{"compound": "triclinic Ag2IrO6As", "space_group": "P-1", "method": "r²SCAN", "volume of the conventional unit cell [Å³]": 265.2, "number of atoms in the cell": 20}
{"compound": "NaLuS2", "space_group": "R-3m", "method": "DFT-LDA", "volume of the conventional unit cell (hexagonal axes) [Å³]": 243.4, "number of formula units Z": 3}
{"compound": "Ge2Ga2Te5", "space_group": "P-3m1", "method": "DFT-LDA", "volume of the conventional unit cell [Å³]": 228.1, "number of formula units Z": 1}
{"compound": "orthorhombic Co6NbTa", "space_group": "Amm2", "method": "GGA-PBE", "volume of the conventional unit cell [Å³]": 191.4, "number of formula units Z": 2}
{"compound": "rhombohedral Mg2Lu2Si2Te", "space_group": "R-3m", "method": "r2SCAN+rVV10", "volume of the conventional unit cell (hexagonal axes) [Å³]": 495.4, "number of atoms in the cell": 21}
{"compound": "ZrSiO4", "space_group": "P4/nbm", "method": "PBE+U+D3(BJ)-ATM", "volume of the conventional unit cell [Å³]": 117.7, "number of formula units Z": 2}
{"compound": "orthorhombic SnCd2O4", "method": "BLYP", "volume of the conventional unit cell [Å³]": 192.1, "number of atoms in the cell": 14}
{"compound": "VFeO4-IV", "method": "r2SCAN+rVV10", "volume of the conventional unit cell [Å³]": 117.1, "number of formula units Z": 2}